Computed values

TaBa2O4 (space group Pnma) by r2SCAN, for the best-conducting or the mean polarisation → photon energy at which the interband ε_2 reaches 1 for the best-conducting or the mean polarization 0.84 eV